Simulation summary

Q: What does r²SCAN+rVV10 give for Hg3HfTe2F6 in P-3m1?
A: The calculated direct gap Eg^dir is 3.01 eV and the calculated Eg (with SOC) is 2.70 eV.